Calculations on V3BN4 [P63mc, no. 186] with DFT-r2SCAN yield a total magnetic moment of 0.00 μB/formula unit.
Calculations on MoTaMgO6 [P42nm, no. 102] with r2SCAN+U yield a total magnetic moment of 1.00 μB/formula unit.
Calculations on Nb2MnInO8 [C2/c, no. 15] with PBE+U (remark: another spin order may be lower) yield a total magnetic moment of 4.00 μB/formula unit.
Calculations on SiOS [Pnma, no. 62] with rev-vdW-DF2 yield a total magnetic moment of 0.00 μB/formula unit.
With DFT-PBE, we obtain for RbBiF6 [R-3] a total magnetic moment of 0.00 μB/formula unit.
Calculations on BaPd3Sn2 [P6mm] with DFT-r2SCAN yield a total magnetic moment of 0.00 μB/formula unit.
Calculations on IrInBa2O6 [Fm-3m, no. 225] with DFT-r2SCAN yield a total magnetic moment of 2.0 μB/formula unit.
With DFT-r2SCAN, we obtain for FeNiP [P-62m] a total magnetic moment of 0.00 μB/formula unit.
Calculations on Mn2NaSbSe [I4mm, no. 107] with r2SCAN+rVV10 yield a total magnetic moment of 0.00 μB/formula unit.
With MS-B86bl, we obtain for Ir3Fe [Pm-3m, no. 221] (remark: other calculations of this phase find no net moment) a total magnetic moment of 3.33 μB/formula unit.
With DFT-r2SCAN, we obtain for Zn4O2NF [Pc, no. 7] a total magnetic moment of 0.00 μB/formula unit.
With r2SCAN+rVV10, we obtain for Cu3KS2 [P-3m1, no. 164] a total magnetic moment of 0.00 μB/formula unit.